{"formula": "InAlBi2", "sg": "P-4m2", "xc": "r2SCAN+rVV10", "total magnetic moment [μB per formula unit]": 0.00}
{"formula": "Co2Fe", "sg": "P-3m1, no. 164", "xc": "PW91", "total magnetic moment [μB per formula unit]": 5.55}
{"formula": "ZnCuBaAs2", "sg": "I-4m2, no. 119", "xc": "r2SCAN+rVV10", "total magnetic moment [μB per formula unit]": 0.00}
{"formula": "B2 HgNd", "xc": "LDA", "total magnetic moment [μB per formula unit]": 4.01}
{"formula": "Co5Hf4Y", "sg": "P4/mmm, no. 123", "xc": "HSE12s", "remark": "another spin order may be lower", "total magnetic moment [μB per formula unit]": 4.51}
{"formula": "Ba2AlRuO6", "sg": "P4/mmm", "xc": "r²SCAN", "total magnetic moment [μB per formula unit]": 0.00}
{"formula": "CoUP2", "sg": "P4/nmm, no. 129", "xc": "r²SCAN", "total magnetic moment [μB per formula unit]": 2.60}
{"formula": "VLiK2O4", "sg": "C2/m, no. 12", "xc": "GGA-PBE", "total magnetic moment [μB per formula unit]": 0.00}
{"formula": "MoAu4Te4", "sg": "P63/mmc, no. 194", "xc": "r2SCAN+rVV10", "total magnetic moment [μB per formula unit]": 0.00}
{"formula": "YbRbO2", "sg": "R-3m, no. 166", "xc": "r²SCAN", "total magnetic moment [μB per formula unit]": 1.0}
{"formula": "AuSr", "sg": "Cmcm, no. 63", "xc": "GGA-PBE", "total magnetic moment [μB per formula unit]": 0.00}
{"formula": "CeSF", "sg": "P63/mmc", "xc": "PBEsol+SOC", "remark": "another spin order may be lower", "total magnetic moment [μB per formula unit]": 0.90}